Computed values

| Compound | Symmetry | Theory | Remark | Result |
|---|---|---|---|---|
| copper indium gallium telluride Cu2InGaTe4 | I-4 | r2SCAN+rVV10 | - | volume of the unit cell (16 atoms) 453.4 Å³ |
| Ca4PNBr2 | P2/m | mBEEF | - | volume of the unit cell (8 atoms) 196.8 Å³; volume per atom 24.60 Å³ |
| Ta5W4Pd intermetallic | P4/mmm | PET-MAD-S 1.6 (machine-learned potential) | - | volume of the unit cell (10 atoms) 168.0 Å³; volume per atom 16.80 Å³ |
| Li2ScIn intermetallic | Fm-3m | r2SCAN+rVV10 | - | volume of the unit cell 284.5 Å³; number of atoms in the cell 16 |
| cerium nickel aluminum silicide Ce2Ni2Al3Si5 | Cm | r2SCAN meta-GGA | - | volume of the unit cell 393.3 Å³; number of atoms in the cell 24 |
| Rh6CuIn3Ga2 | Cmmm | r2SCAN meta-GGA | - | volume of the unit cell (Z = 2) 357.4 Å³ |
| manganese distannide | I4/mcm | r2SCAN meta-GGA | - | volume of the unit cell (12 atoms) 253.9 Å³; volume per atom 21.16 Å³ |
| ThAcKTe4S2 | I4mm | r2SCAN+rVV10 | - | volume of the unit cell (18 atoms) 553.5 Å³ |
| iron(II) chloride | R-3m | DFT-LDA | - | volume of the unit cell (hexagonal axes) 168.7 Å³; number of atoms in the cell 9 |
| PtMn intermetallic | P4/mmm | DFT (PBEsol) | doubtful: the run may have ended in a false, metastable or unconverged electronic or spin state | volume of the unit cell (2 atoms) 27.91 Å³ |
| zirconium niobium tin sulfide ZrNbSnS6 | P3m1 | rev-vdW-DF2 | - | volume of the unit cell (9 atoms) 192.6 Å³; volume per atom 21.40 Å³ |
| Li2AlH5 | P4/mmm | DFT (PBEsol) | - | volume of the unit cell (8 atoms) 79.23 Å³ |